Computed values

According to r²SCAN, Sc6PtSn2 in P-62m has an unscreened intraband plasma energy of 2.74 eV, a smallest eigenvalue of the unscreened plasma frequency tensor of 1.48 eV, a lowest-energy plasmon of 13.94 eV, a solar absorptance αs (opaque) of 50 %, a T_lum (film thickness 10 nm) of 36 % and a width of the photon-energy range with hyperbolic dispersion of 0.00 eV. At the r²SCAN level, VWCr in I4mm shows an unscreened intraband plasma energy of 6.22 eV, a smallest eigenvalue of the unscreened plasma frequency tensor of 5.76 eV, a lowest-energy plasmon of 12.96 eV, a solar absorptance αs (opaque) of 36 %, a T_lum (film thickness 10 nm) of 14 % and a width of the photon-energy range with hyperbolic dispersion of 0.00 eV.